{"formula": "MgPtF6", "sg": "R-3, rhombohedral", "xc": "r2SCAN", "Fröhlich coupling constant α for electrons": 5.57, "hole–LO-phonon Fröhlich coupling α_h": 5.55, "mean polar LO phonon energy [meV]": 64}
{"formula": "MgSn2O5", "sg": "Cmcm, orthorhombic", "case": "point defect N(O), site 8f at 0 0.31 0.06, in the growth that favours it most", "xc": "r²SCAN with HSE06 band edges", "formation energy in the +1 charge state with the Fermi level at the valence band maximum [eV]": 2.92, "formation energy in the 0 charge state with the Fermi level at the valence band maximum [eV]": 3.05, "formation energy in the -1 charge state with the Fermi level at the valence band maximum [eV]": 5.18}
{"formula": "Rb2Pt3S4", "sg": "Fmmm, orthorhombic", "case": "point defect Cl(S)", "xc": "HSE06", "donor level (+1/0) above E_v [eV]": 1.35, "donor level (+1/0) below E_c [eV]": 1.02, "acceptor level (0/-1) above E_v [eV]": 1.61, "acceptor level (0/-1) below E_c [eV]": 0.76}
{"formula": "VCrIrPt", "sg": "Pmmm, orthorhombic", "xc": "r2SCAN", "ħω_p [eV]": 5.28, "Fermi velocity v_F (rms) [×10⁵ m/s]": 4.39, "ρλ [×10⁻¹⁶ Ω m²]": 9.10, "lowest plasma frequency ω_p [eV]": 4.82, "plasma frequency along the direction where it is highest [eV]": 6.08, "figure of merit ρλ along the optimal transport axis [×10⁻¹⁶ Ω m²]": 6.98}
{"formula": "Cd3AsBr2Cl", "sg": "Pm, monoclinic", "case": "on the lattice of Cd3SbBr2Cl", "xc": "sX-LDA", "theoretical min. direct gap [eV]": 1.283}
{"formula": "Rh5Ir3O12", "sg": "R3", "xc": "r2SCAN", "formation enthalpy [eV/atom]": -0.75}
{"formula": "Rb3NpSb3Se8", "sg": "R-3m, rhombohedral", "xc": "r²SCAN+rVV10", "unsigned on-site spin magnetic moment (Np, w/ SOC) [Bohr magnetons]": 2.91}
{"formula": "Mg3Ni2Ge2", "sg": "Pbcm", "xc": "r2SCAN", "V/N [Å³/atom]": 16.1}
{"formula": "KBPO4F", "sg": "Cc", "case": "at 300 K", "xc": "r2SCAN", "median mean free path of heat-carrying phonons [nm]": 3.7, "median group speed of heat-conducting phonon modes [km/s]": 2.7, "median lifetime of heat-carrying phonons [ps]": 1.6}
{"formula": "BaTi2F10", "sg": "C2/c, monoclinic", "case": "at 300 K", "xc": "r2SCAN", "lattice contribution to the thermal conductivity [W/m·K]": 1.2, "κ_L (isotopically pure) [W/m·K]": 1.2, "lattice thermal conductivity at a grain size of 100 nm [W/m·K]": 1.1, "phonon thermal diffusivity [mm²/s]": 0.48, "constant-volume heat capacity [MJ/(m³ K)]": 2.47, "specific-heat-weighted anharmonic phonon linewidth in percent of frequency": 6.4}
{"formula": "YAlPAs", "sg": "P3m1, trigonal", "xc": "WC", "formation enthalpy [eV/atom]": -0.67}
{"formula": "Sr2NiAuIn4", "sg": "Amm2", "xc": "r2SCAN", "wavelength of the reflectance dip [nm]": 670, "reflectance at the local minimum of the reflection spectrum [%]": 52}
{"formula": "AlCrSnO6", "sg": "P42nm, tetragonal", "case": "at 300 K", "xc": "r²SCAN+U", "size of cubic forces relative to harmonic forces in per cent for classical thermal motion": 15, "% of heat-carrying phonon scattering from 4ph processes": 3, "percentage contribution of tunneling to thermal conductivity": 5}
{"formula": "PtGeS3", "sg": "C2/m, monoclinic", "case": "at 600 K", "xc": "r²SCAN+rVV10", "phonon frequency below which 50% of the heat is carried for a grain size of 100 nm [cm^-1]": 77, "phonon frequency below which 90% of the heat is carried for a grain size of 100 nm [cm^-1]": 156}
{"formula": "VRu2Hg", "sg": "Fm-3m, cubic", "case": "at 10 GPa", "xc": "PBEsol", "V/N [Å³/atom]": 14.2}
{"formula": "Y2PtSe", "sg": "R-3m, rhombohedral", "xc": "r2SCAN", "interband imaginary permittivity ε″ at 3 eV": 5.4, "interband imaginary permittivity ε″ at 5 eV": 9.0}